First-principles data

Within LDA, L21 YPd₂In is found to have a unit cell volume of 290.0 Å³ and a number of formula units Z of 4. Within BEEF-vdW, Hf₂C (P-3m1, no. 164) is found to have a unit cell volume of 49.49 Å³ and a number of atoms in the cell of 3. LiAu2Sb2 (I4/mmm) was studied in GGA-PBE, where its unit cell volume (Z = 2) equals 256.9 Å³. Sc₅Ga₂N₇ (R-3m, no. 166) was studied in GGA-PBE, where its unit cell volume (hexagonal axes, Z = 3) equals 463.1 Å³. LiPbMgCl₅ (C2/c, no. 15) was studied in r2SCAN+rVV10, where its unit cell volume equals 750.1 Å³, its number of formula units Z equals 4 and its volume per atom equals 23.44 Å³. Within GGA-PBEsol, SnGe₂O₆ (C2/c, no. 15) is found to have a unit cell volume of 481.0 Å³ and a number of atoms in the cell of 36. Na₆O(AsO₄)Br (F-43m, no. 216) was studied in r²SCAN, where its unit cell volume (52 atoms) equals 868.4 Å³. Within r²SCAN, ScCoNi (Imma, no. 74) is found to have a unit cell volume of 162.1 Å³, a number of formula units Z of 4 and a volume per atom of 13.51 Å³.